P63/mmc Re(0001) on P3221 SiO2(01-11) was studied in r2SCAN+rVV10, where its shortest interatomic distance across the interface equals 2.05 angstrom and its interface dipole (ID) equals 0.482 eV. Ti5Se4(110)/MgSe(100) was studied in r2SCAN+rVV10, where its shortest interatomic distance across the interface equals 2.87 angstrom and its interface dipole (ID) equals 0.277 eV. VN(100)/PbBrF(001) was studied in r2SCAN+rVV10, where its shortest interatomic distance across the interface equals 2.86 angstrom. AuSn4(010)/cubic GeTe(100) was studied in r2SCAN+rVV10, where its shortest interatomic distance across the interface equals 2.72 angstrom and its interface dipole (ID) equals -0.03 eV. P6/mmm YCo5(0001) on P63/mmc K3P(0001) was studied in r2SCAN+rVV10, where its shortest interatomic distance across the interface equals 3.34 angstrom and its interface dipole (ID) equals 2.58 eV. YGe(111)/CaO(100) was studied in r2SCAN+rVV10, where its shortest interatomic distance across the interface equals 2.28 angstrom and its interface dipole (ID) equals 2.05 eV. Within r2SCAN+rVV10, GaSb(100)/HgF2(100) is found to have a shortest interatomic distance across the interface of 1.80 angstrom. Pm-3m Cu3Au(111) on C2/c CaAl4O7(100) was studied in r2SCAN+rVV10, where its shortest interatomic distance across the interface equals 1.92 angstrom and its interface dipole (ID) equals 1.46 eV. Within r2SCAN+rVV10, ThTe(111)/SrAl4O7(100) is found to have a shortest interatomic distance across the interface of 2.21 angstrom and an interface dipole (ID) of 1.32 eV. Within r2SCAN+rVV10, TaN(11-20) [P-62m]/CaTe(100) is found to have a shortest interatomic distance across the interface of 2.42 angstrom. Within r2SCAN+rVV10, Th(111)/La2O2S(0001) is found to have a shortest interatomic distance across the interface of 2.38 angstrom and an interface dipole (ID) of 1.59 eV. Fm-3m Yb(111) on Fm-3m CaF2(111) was studied in r2SCAN+rVV10, where its shortest interatomic distance across the interface equals 2.34 angstrom and its interface dipole (ID) equals 1.33 eV. Fe(110)/CuCrO2(1-102), fit 2 was studied in r2SCAN+rVV10, where its shortest interatomic distance across the interface equals 2.17 angstrom and its interface dipole (ID) equals 0.937 eV. P4/nmm Ta2Se(001) on P63mc AlN(10-10) was studied in r2SCAN+rVV10, where its shortest interatomic distance across the interface equals 2.77 angstrom and its interface dipole (ID) equals -0.610 eV. Within r2SCAN+rVV10, YRh2(111)/SrMg2N2(0001) is found to have a shortest interatomic distance across the interface of 2.12 angstrom and an interface dipole (ID) of 0.95 eV. I4/mcm Co2B(101) on F-43m BAs(110) was studied in r2SCAN+rVV10, where its shortest interatomic distance across the interface equals 2.00 angstrom and its interface dipole (ID) equals -0.39 eV. Within r2SCAN+rVV10, trigonal GeO2(01-11)/Bi4Ge3O12(100), fit 2 is found to have a shortest interatomic distance across the interface of 1.69 angstrom. Within r2SCAN+rVV10, V2AlC(0001)/ZrCoBi(110) is found to have a shortest interatomic distance across the interface of 2.41 angstrom and an interface dipole (ID) of 1.28 eV. monoclinic MoO2(10-1)/ZnTe(110) was studied in r2SCAN+rVV10, where its shortest interatomic distance across the interface equals 1.93 angstrom and its interface dipole (ID) equals -0.143 eV. Pd13Te3(100)/AlP(100) was studied in r2SCAN+rVV10, where its shortest interatomic distance across the interface equals 2.28 angstrom and its interface dipole (ID) equals 0.01 eV. WSi2(001)/CdZnTe2(001) [zincblende (100)] was studied in r2SCAN+rVV10, where its shortest interatomic distance across the interface equals 2.59 angstrom and its interface dipole (ID) equals 0.29 eV. Within r2SCAN+rVV10, Pm-3m Ti3AlN(110) on Fd-3m Gd2Sn2O7(110) is found to have a shortest interatomic distance across the interface of 1.86 angstrom and an interface dipole (ID) of -0.870 eV. Within r2SCAN+rVV10, InP(100)/SnO(001) is found to have a shortest interatomic distance across the interface of 2.40 angstrom. YCu5(0001)/MgB4(100) was studied in r2SCAN+rVV10, where its shortest interatomic distance across the interface equals 2.03 angstrom. Pm-3m ErMg(110) on Ia-3 Gd2O3(110) was studied in r2SCAN+rVV10, where its shortest interatomic distance across the interface equals 2.12 angstrom and its interface dipole (ID) equals 2.59 eV. BP(100)/NdOCl(001) was studied in r2SCAN+rVV10, where its shortest interatomic distance across the interface equals 3.15 angstrom. Pd(111)/hexagonal ZnS(0001)A [4H polytype] was studied in r2SCAN+rVV10, where its shortest interatomic distance across the interface equals 2.14 angstrom and its interface dipole (ID) equals -0.26 eV. Within r2SCAN+rVV10, Ta(110)/YCuO2(10-10) is found to have a shortest interatomic distance across the interface of 2.06 angstrom and an interface dipole (ID) of 1.94 eV. Within r2SCAN+rVV10, Fm-3m Co(110) on I-42m NiSi3P4(100) is found to have a shortest interatomic distance across the interface of 2.22 angstrom and an interface dipole (ID) of -0.63 eV. AcH2(110)/GaSb(110) was studied in r2SCAN+rVV10, where its shortest interatomic distance across the interface equals 2.97 angstrom and its interface dipole (ID) equals -2.31 eV. Within r2SCAN+rVV10, Cc BiScO3(010) on F-43m BeS(110) is found to have a shortest interatomic distance across the interface of 1.56 angstrom. Within r2SCAN+rVV10, Pm-3m YPt3(110) on Pnma ThS2(011) is found to have a shortest interatomic distance across the interface of 2.26 angstrom and an interface dipole (ID) of 0.27 eV.